At the DFT-r2SCAN level, a (100)-oriented Al2As3Ga surface (Pmn2_1) (4.0 Å film) shows a surface energy of 0.65 J/m2.
At the DFT-r2SCAN level, B2 nickel monoaluminide (Pm-3m) (+3% shear strain between [110] and [001]) shows a lowest optical phonon at the zone centre (negative if imaginary) of 289.3 cm⁻¹.
According to r²SCAN+rVV10, LaN6NbTa2 (P-1) has a density of 8.06 g/cm³, an energy above competing phases of -36 meV/atom and a cohesive energy of 7.08 eV/atom.
According to DFT-r2SCAN, the vacancy–Ti complex (V_Zr–Ti_Zr) in monoclinic zirconium oxide (P2_1/c) (remark: Ti_Zr–v_Zr can rearrange into a lower defect) has a lowest energy found relative to the nearest pair (charge -4, 4.56 Å apart) of 0.46 eV.
At the DFT-HSE06 level, C6H12Cl4N2O2Sn (P-1) shows a computed band gap of 5.16 eV.
At the r²SCAN+rVV10 level, ordered SiTe0.5S0.5 (Pm) (remark: only rough, in a semimetal) shows a ratio of the second-greatest to the greatest of the three principal plasma energies of 0.57.
At the r²SCAN+U level, molybdenum(III) metaphosphate (Cc) shows a bulk modulus of 52 GPa.
According to r²SCAN+rVV10, Cu2SO4 (Fddd) has an isochoric specific heat at 298 K of 0.547 J/(g K).
According to SevenNet-l3i5 (machine-learned potential), HgNbRh2 (I4/mmm) (-1% biaxial strain in the (001) plane) has a lowest optical phonon at the zone centre (negative if imaginary) of -71.83 cm⁻¹.
At the DFT-r2SCAN level, BS3Y4 (Cmmm) shows a field gradient Vzz (B) of 0.09 ×10²¹ V/m², a field gradient's asymmetry (B) of 0.41, a quadrupole coupling size (B) of 0.088 MHz and a highest NQR line (B) of 0.045 MHz.
According to r²SCAN+U, Na4NiO6Te (P-1) has a vibrational free energy (50 K) of 62 meV/atom, a vibrational free energy (100 K) of 61 meV/atom, a vibrational free energy (200 K) of 52 meV/atom, a vibrational free energy (298 K) of 36 meV/atom, a vibrational free energy (600 K) of -51 meV/atom and a vibrational free energy (1000 K) of -223 meV/atom.
At the r²SCAN with HSE06 band edges level, a Fe substitutional on Al in aluminum nitride shows a unpaired electrons (charge +2) of 3, a unpaired electrons (charge +1) of 4, a unpaired electrons (charge 0) of 5 and a unpaired electrons (charge -1) of 4.
At the DFT-r2SCAN level, Ga4La3Sc2 (C2/m) shows an elastic constant (C11) of 67.6 GPa, an elastic constant (C12) of 40.1 GPa, an elastic constant (C13) of 40.5 GPa, an elastic constant (C22) of 113 GPa, an elastic constant (C23) of 36.0 GPa and an elastic constant (C33) of 102 GPa.
At the r²SCAN+rVV10 level, AuK5O2Po (P4/mmm) shows a distance to the next valence band of 0.00 eV.
At the r²SCAN+rVV10 level, amorphous Hf–Al–Ti–O (17.8 at.% Hf, 9.1 at.% Al, 8 at.% Ti and 65.2 at.% O) (remark: a learned potential made the glass; this method failed its lab check; its conductivities tend to be low) shows a Allen-Feldman thermal conductivity at 300 K of 0.872 W/(m K) and a thermal diffusivity at 300 K of 0.346 mm²/s.
At the DFT-r2SCAN level, BeP2 (C2/c) shows a mean linear thermal expansion at 300 K of 5.1 ppm/K, a mean linear thermal expansion from 300 to 1000 K of 7.0 ppm/K, a fully quasi harmonic thermal expansion at 300 K of 5.2 ppm/K, a mean Gruneisen parameter at 300 K of 0.74, a thermal pressure at 300 K of 1.4 MPa/K and a zero point swelling of 0.87 % of volume.
According to DFT-r2SCAN, LiO10Pa4 (I4/m) has a computed whole band gap of the insulating spin of 3.55 eV.
At the r²SCAN+rVV10 level, Br6KRbZr (P-31c) shows an energy above hull of 67 meV/atom, a cohesive energy of 3.62 eV/atom and a density of 3.37 g/cm³.
According to EAM (force field), Co6PtNi (C2/m) (+2.4% uniaxial strain along [100]) has an energy relative to the unstrained cell of 2.397 meV/atom and a uniaxial stress, positive in tension of 2.837 GPa.
At the DFT-r2SCAN level, Pd5Sn7 (C2) shows a resistivity times mean free path along worst axis of 35.9 ×10⁻¹⁶ Ω m².
At the DFT-r2SCAN level, Fe2NiIr (I4/mmm) shows a mean Bader basin volume (Fe) of 10.0 Å³, a mean Bader basin volume (Ni) of 11.2 Å³ and a mean Bader basin volume (Ir) of 18.1 Å³.
At the r²SCAN+U and HSE06 level, Mn(NO3)2 (Pa-3) shows an electronic permittivity of 2.53, an ionic permittivity of 3.97, a refractive index of 1.59, a birefringence of 0.000, a reflectance below the gap of 0.052 and an electronic polarisability of 9.08 Å³ per formula unit.
According to DFT-PBEsol, Al2Ge2MgSr (P-3m1) has a lowest optical phonon at the zone centre (negative if imaginary) of 108.5 cm⁻¹, a resistivity from phonons at 300 K (in the basal plane) of 10.77 μΩ cm, a resistivity from phonons at 300 K (along c) of 54.67 μΩ cm, an electron-phonon coupling constant λ of 0.429 and an electrons' mean free path at 300 K of 10.76 nm.
At the DFT-r2SCAN level, AuF3 (R-3c) shows a nearest neighbours (Au–F) of 2.08 Å.